Calculated properties

HSE06 hybrid DFT run on AgMg2GaS4 (I-42m) finished: theoretical E_gap = 3.3 eV
r2SCAN meta-GGA run on Ti3CuC (Pm-3m) finished: cell volume per atom = 14 Å^3/atom
r2SCAN+U run on BaCu4TiO(PO4)4 (P4/nmm) finished: formation energy from the elements = -2.3 eV per atom
r2SCAN meta-GGA run on ordered SrCu2Ge0.5Si1.5 (P-4m2) finished: theoretical E_gap = 0.0 eV
r2SCAN meta-GGA run on NdFe4B4 (P42/n) (remark: 4f levels left out) finished: theoretical E_gap = 0.0 eV
HSE06 hybrid DFT run on PtInSb (F-43m) finished: theoretical band gap with SOC = 0.00 eV
DFT (PBEsol) run on SrTcO3 (C2/m), Bi at the Tc position, 1/6 substitution (remark: doubtful: two programs disagree under PBEsol) finished: substitution energy = 3.2 eV
r2SCAN+rVV10 run on C10H10Cl2CuN2 (P21/c) finished: Bader partial charge averaged over N sites = -1.31 e, Bader partial charge averaged over H sites = 0.10 e, Bader partial charge averaged over Cu sites = 1.06 e, Bader partial charge averaged over C sites = 0.19 e, Bader partial charge averaged over Cl sites = -0.66 e
r2SCAN+rVV10 run on Ca2Ir2GaSi (P4mm) finished: density of states within about 0.4 eV of the Fermi energy = 0.390 states/eV per atom
r2SCAN meta-GGA run on Pr2Cu2O5 (Pbam), 300 K finished: single-grain lattice thermal conductivity κl (a axis, 100 nm grain) = 1.9 W/mK, lattice contribution to the thermal conductivity along b within one grain of size 100 nm = 1.8 W/mK, intragrain lattice thermal conductivity along c for a grain size of 100 nm = 3.3 W/mK
r2SCAN+rVV10 run on CuIn3P2Te2 (P-4m2), 600 K finished: lattice thermal conductivity (κl) along [100] = 5.2 W/mK, phonon thermal conductivity along b = 5.2 W/mK, LTC along the c-axis = 3.3 W/mK
r2SCAN+rVV10 run on NaCl(110) (Fm-3m)/Cu3NbS4(110) (P-43m) interface, coincidence cell 2 finished: smallest cross-interface atomic separation = 2.20 Å
r2SCAN+U shifted to the HSE06 gap run on MgV3O8 (C2/c) finished: refractive index at 589 nm at 31° to the c axis = 2.16, refractive index at 589 nm in a direction 42° from the a axis = 2.18, real part of the refractive index for E ∥ b at 589 nm = 2.22
r2SCAN+SOC run on Ca2MgSb2 (P21/c) finished: SOC-induced valence-band spin splitting = 0.00 meV, valence-band spin-splitting constant = 0.00 eV Å, CB spin splitting = 0.00 meV, conduction-band spin-splitting coefficient α = 0.00 eV Å
r2SCAN meta-GGA run on Zr5Sn3P (P63/mcm) finished: rms vibrational amplitude of zirconium along a single axis at T = 0 K = 0.036 Å, rms vibrational amplitude of tin along a single axis at T = 0 K = 0.035 Å, rms vibrational amplitude of phosphorus along a single axis at T = 0 K = 0.046 Å
r2SCAN meta-GGA run on Mg2Pd5Te (Pbam) finished: bulk modulus B = 125 GPa
r2SCAN meta-GGA run on B4PAs2Sb (R3m) finished: formation energy from the elements = 0.0 eV per atom
r2SCAN meta-GGA run on NiAs-type IrSn (P63/mmc) (remark: without LO-TO splitting) finished: highest phonon wavenumber at q = 0 (without LO–TO splitting) = 171 cm⁻¹
r2SCAN meta-GGA run on Bi2NpO6 (Pnnm) finished: closest Np–O contact distance = 1.85 Å, closest Bi–O contact distance = 2.16 Å
r2SCAN meta-GGA run on BaZnP2O7 (barium zinc diphosphate) (P-1) finished: dimensionless Fröhlich coupling strength for electrons = 3.24, stabilisation energy of the electron polaron = 156 meV, electron effective mass including polaronic renormalisation = 1.1 mₑ, hole Fröhlich parameter αh = 11.5, effective longitudinal optical phonon frequency = 46 meV
r2SCAN meta-GGA run on RbBiMo2O8 (P21/c) finished: convex hull distance ΔE_hull = 0.0 meV per atom, cohesive energy of the solid = 5.14 eV per atom, density = 5.48 g/cm^3, formation energy with SOC = -2.010 eV per atom
HSE06 hybrid DFT run on Zr3O3N2 (Cm), Al on Zr's site, site 2a at 0.72 0 0.87 (remark: further charges may be stable) finished: (0/-) acceptor level above the valence band = 0.41 eV, (0/-) acceptor level below the conduction band = 3.47 eV
r2SCAN+rVV10 shifted to the HSE06 gap run on Na2NpSnSe4 (P2/m) finished: refractive index at 589 nm at 9° to the c axis = 2.77, real part of the refractive index for E ∥ b at 589 nm = 2.84, refractive index at 589 nm nearly normal to the bc plane = 2.78
r2SCAN meta-GGA run on Pd7Sb (Fm-3m) (remark: metallic, and in good metals electrons carry most of the heat) finished: electronic contribution to the thermal conductivity at 300 K (Wiedemann–Franz law) = 16 W/mK, bulk modulus divided by modulus of rigidity = 5.19, longitudinal speed of sound = 4.36 km/s, shear-wave speed cs = 1.71 km/s, average elastic wave velocity vm = 1.93 km/s, Debye temperature = 231 K, minimum lattice thermal conductivity = 0.70 W/mK
r2SCAN meta-GGA run on Ni4InSn6 (I-42m) finished: colour parameter L* = 79, a* coordinate in CIELAB color space = 2, b* (CIELAB color) = 0.00, chroma in the CIE L*a*b* colour space = 2
r2SCAN meta-GGA run on UCuPO (P4/nmm) finished: convex hull distance ΔE_hull = 0.0 meV per atom, cohesive energy of the solid = 5.76 eV per atom, density = 9.75 g/cm^3, formation energy with SOC = -1.869 eV per atom
r2SCAN meta-GGA run on Ca3PdIn3Si2 (P-62m) finished: principal EFG component Vzz at the Si site = -5.24 ×10²¹ V/m², asymmetry parameter η of the Si EFG tensor = 0.00
SevenNet-0 (machine-learned potential) run on Zr2TiMo3N6 (P312), neutral N vacancy defect, pure-element reservoirs, 36-atom supercell finished: energy of formation = 2.2 eV
r2SCAN meta-GGA run on Mg2Ti3Rh2AuIn3(001) surface (I-4m2) (remark: may be polar) finished: surface energy per unit area = 1.5 J/m2
r2SCAN meta-GGA run on Sc4Co3Sb4 (Pm) finished: n(Sc 3d) per atom summed over filled states = 2.0, DOS-weighted average of E − EF over occupied Sc 3d states = -2.20 eV, n(Co 3d) per atom summed over filled states = 8.0, DOS-weighted average of E − EF over occupied Co 3d states = -2.00 eV, n(Sb 5s) per atom summed over filled states = 1.5, DOS-weighted average of E − EF over occupied Sb 5s states = -10.26 eV
r2SCAN+rVV10 run on K3Cr3TaSe8 (R-3m) finished: density of electronic states at εF = 0.16 per eV per atom
r2SCAN meta-GGA run on Sc2Fe (I4/mmm) finished: Bader partial charge averaged over Sc sites = 1.21 e, Bader partial charge averaged over Fe sites = -2.42 e